RuB (P-6m2) by r²SCAN → unit cell volume 20.10 Å³, number of formula units Z 1
cubic Hf4 N1 (Pm-3m, no. 221) by r²SCAN → unit cell volume 90.80 Å³, number of formula units Z 1
MgPd4Zn3 (P4/mmm) by HSE06 → unit cell volume (8 atoms) 116.0 Å³
hexagonal Bi1 Cu6 In2 Sb1 (P-6m2, no. 187) by PBEsol → unit cell volume (Z = 1) 175.7 Å³